Simulation summary

Within r2SCAN+rVV10, Tl2GeAs2Te6 in P-3 is found to have a spectral reflectance R(λ) at 450 nm of 47 %, a spectral reflectance R(λ) at 550 nm of 41 %, a spectral reflectance R(λ) at 633 nm of 41 % and a spectral reflectance R(λ) at 650 nm of 41 %. Within r2SCAN meta-GGA, Ta4Ge2C in Pbam is found to have a spectral reflectance R(λ) at 450 nm of 47 %, a spectral reflectance R(λ) at 550 nm of 49 %, a spectral reflectance R(λ) at 633 nm of 51 % and a spectral reflectance R(λ) at 650 nm of 51 %. Within r2SCAN meta-GGA, Mg5CaSr6 in Cmmm is found to have a spectral reflectance R(λ) at 450 nm of 55 %, a spectral reflectance R(λ) at 550 nm of 55 %, a spectral reflectance R(λ) at 633 nm of 56 % and a spectral reflectance R(λ) at 650 nm of 58 %. Within r2SCAN meta-GGA, AlPtMg in P-62m is found to have a spectral reflectance R(λ) at 450 nm of 69 %, a spectral reflectance R(λ) at 550 nm of 72 %, a spectral reflectance R(λ) at 633 nm of 71 % and a spectral reflectance R(λ) at 650 nm of 70 %.